formula & space group & functional & unit cell volume [Å³] & number of atoms in the cell \\
\hline
Ir$_{5}$Os$_{2}$Hf$_{4}$Si$_{6}$ & I4/mmm, No. 139 & r²SCAN & 518.5 & 34 \\